First-principles data

1. monoclinic CuHg(SeO3)2 in P21/c: r²SCAN unit cell volume 593.2 Å³, number of atoms in the cell 40
2. orthorhombic SrCaCu2 intermetallic in Amm2: DFT-LDA cell volume 188.6 Å³, number of formula units Z 2